First-principles data

Q: What does HSE12s give for Ni₃Au (I4/mmm) (remark: doubtful: the run may have ended in a false, metastable or unconverged electronic or spin state; another spin order may be lower)?
A: The total magnetic moment is 3.05 μB per formula unit.

Task: estimate the r2SCAN meta-GGA result for Cu₄TiTe₄ (I4̄2m).
Answer: total magnetic moment 0.00 μB per formula unit

Q: What does r2SCAN+rVV10 give for Ra4TiAs4 (P-43n)?
A: The total magnetic moment is 0.00 μB per formula unit.

Q: What does r2SCAN+U+rVV10 give for Rb₂CuICl₃ (Aea2)?
A: The total magnetic moment is 0.00 μB per formula unit.

Task: estimate the DFT (PBEsol) result for Fe₃PtCo₄ (P4/mmm).
Answer: total magnetic moment 15.20 μB per formula unit

Task: estimate the r2SCAN meta-GGA result for La2PdCu3 (Imm2).
Answer: total magnetic moment 0.00 μB per formula unit

Q: What does DFT (PBEsol) give for MnFeNi6 (P4/mmm)?
A: The total magnetic moment is 9.56 μB per formula unit.

Q: What does r2SCAN meta-GGA give for Ca₄MgNi (F4̄3m)?
A: The total magnetic moment is 0.00 μB per formula unit.

Task: estimate the HSE12 result for MgCdVO₄ (Cm) (remark: another spin order may be lower).
Answer: total magnetic moment 1.00 μB per formula unit

Q: What does r2SCAN+rVV10 give for Mg14SnSe16 (I4/mmm)?
A: The total magnetic moment is 0.00 μB per formula unit.

Task: estimate the r2SCAN+rVV10 result for Tm2ZrS5 (Pnma) (remark: 4f moments left out).
Answer: total magnetic moment 0.00 μB per formula unit

Q: What does DFT (PBEsol) give for Fe₂Pt₃Ni₃ (Pmm2) (remark: another spin order may be lower)?
A: The total magnetic moment is 9.52 μB per formula unit.

Q: What does r2SCAN+rVV10 give for LaCo2B2 (I4/mmm)?
A: The total magnetic moment is 0.00 μB per formula unit.

Q: What does r2SCAN meta-GGA give for SrFe2O6 (P-31m)?
A: The total magnetic moment is 0.00 μB per formula unit.

Task: estimate the SCAN result for ScFePd (Imma) (remark: another spin order may be lower).
Answer: total magnetic moment 2.49 μB per formula unit

Q: What does r2SCAN meta-GGA give for Ca2Sc2O5 (C2/m)?
A: The total magnetic moment is 0.00 μB per formula unit.

Q: What does r2SCAN meta-GGA give for HgBe₄Te₅ (I4̄)?
A: The total magnetic moment is 0.00 μB per formula unit.

Task: estimate the r2SCAN meta-GGA result for Y₅Pt₂Bi (I4/mcm).
Answer: total magnetic moment 0.00 μB per formula unit

Task: estimate the HSE06 hybrid DFT result for AgMgGaTe₃ (C222₁).
Answer: total magnetic moment 0.00 μB per formula unit

Task: estimate the HSE06+D3 result for alpha-LiGaO₂ (R3̄m).
Answer: total magnetic moment 0.00 μB per formula unit

Q: What does r2SCAN+rVV10 give for La₂PI₂ (P3̄m1)?
A: The total magnetic moment is 0.00 μB per formula unit.

Task: estimate the r2SCAN+rVV10 result for MgZnSe₂ (Pmn2₁).
Answer: total magnetic moment 0.00 μB per formula unit

Task: estimate the r2SCAN+rVV10 result for Cs₂PuBr₂Cl₄ (I4/mmm).
Answer: total magnetic moment 0.00 μB per formula unit

Task: estimate the r2SCAN+rVV10 result for LiGa₆Si (Cmce).
Answer: total magnetic moment 0.00 μB per formula unit

Q: What does r2SCAN meta-GGA give for MgB₂C₆ (P3̄1m)?
A: The total magnetic moment is 0.00 μB per formula unit.

Task: estimate the DFT (PBEsol) result for CuIn3Sb2Te2 (P-4m2).
Answer: total magnetic moment 0.00 μB per formula unit

Q: What does DFT (PBE) give for CuTaMoS₄ (Pmma)?
A: The total magnetic moment is 0.00 μB per formula unit.

Task: estimate the r2SCAN+rVV10 result for MnC3S (C2/m).
Answer: total magnetic moment 0.00 μB per formula unit

Task: estimate the r2SCAN meta-GGA result for CsRb₇Au₈ (R3̄m).
Answer: total magnetic moment 0.00 μB per formula unit

Q: What does r2SCAN meta-GGA give for Co₃Pt₂O₇ (P3)?
A: The total magnetic moment is 1.10 μB per formula unit.

Q: What does r2SCAN meta-GGA give for Ni₂Pd₄CuAg (P4/mmm)?
A: The total magnetic moment is 2.90 μB per formula unit.

Task: estimate the r2SCAN+rVV10 result for Mn₃Pd₂PtNi₆ (C2/m) (remark: another spin order may be lower).
Answer: total magnetic moment 16.32 μB per formula unit